DFT results

crystal; space group; functional; remark; result
Au2AgPdMg4; No. 166; r²SCAN; -; "energy above hull (E_hull) 0.0 meV/atom; atomization energy per atom 3.14 eV atom⁻¹; density of states at the Fermi level 0.24 per eV per atom; band value of the electronic specific heat coefficient 4.48 mJ/(mol K²); crystallographic density Dx 8.56 g/cm³; SOC-corrected formation energy -0.561 eV atom⁻¹"
Zn3Rh4Zr; No. 166; r²SCAN; -; "energy above hull (E_hull) 20 meV/atom; atomization energy per atom 4.64 eV atom⁻¹; density of states at the Fermi level 0.43 per eV per atom; band value of the electronic specific heat coefficient 8.00 mJ/(mol K²); crystallographic density Dx 10.13 g/cm³"
Sc4Ti2Ga3N3; C2/c; r²SCAN; -; "energy above hull (E_hull) 46 meV/atom; atomization energy per atom 5.38 eV atom⁻¹; density of states at the Fermi level 0.47 per eV per atom; band value of the electronic specific heat coefficient 13.3 mJ/(mol K²); crystallographic density Dx 4.97 g/cm³"
Ru5NiSc2B2; No. 127; r²SCAN; -; "energy above hull (E_hull) 50 meV/atom; atomization energy per atom 6.12 eV atom⁻¹; density of states at the Fermi level 0.82 per eV per atom; band value of the electronic specific heat coefficient 19.3 mJ/(mol K²); crystallographic density Dx 8.81 g/cm³"
PbPdDy; No. 189; r²SCAN; 4f levels left out; "energy above hull (E_hull) 0.0 meV/atom; density of states at the Fermi level 0.29 per eV per atom; band value of the electronic specific heat coefficient 2.04 mJ/(mol K²); crystallographic density Dx 11.74 g/cm³; SOC-corrected formation energy -0.821 eV atom⁻¹"
Ti4CaS8; No. 166; r²SCAN; -; "energy above hull (E_hull) 0.0 meV/atom; atomization energy per atom 5.13 eV atom⁻¹; density of states at the Fermi level 0.43 per eV per atom; band value of the electronic specific heat coefficient 13.3 mJ/(mol K²); crystallographic density Dx 2.94 g/cm³"
Y2Zr; C2/m; r²SCAN; -; "energy above hull (E_hull) 94 meV/atom; atomization energy per atom 4.55 eV atom⁻¹; density of states at the Fermi level 0.85 per eV per atom; band value of the electronic specific heat coefficient 6.00 mJ/(mol K²); crystallographic density Dx 5.04 g/cm³"
In5Mg5Ba2; No. 47; r²SCAN; -; "energy above hull (E_hull) 91 meV/atom; atomization energy per atom 2.35 eV atom⁻¹; density of states at the Fermi level 0.42 per eV per atom; band value of the electronic specific heat coefficient 11.9 mJ/(mol K²); crystallographic density Dx 4.69 g/cm³"